Calculated properties

With r²SCAN, we obtain for Sc6AuAs2Se3 (C2/m) a real relative permittivity (n² − k²) at 633 nm of 1.9 and an Im(ε) at 633 nm of 6.8. Calculations on CuAg8Ga2 (C2/m) with r²SCAN yield a real relative permittivity (n² − k²) at 633 nm of -17 and an Im(ε) at 633 nm of 10.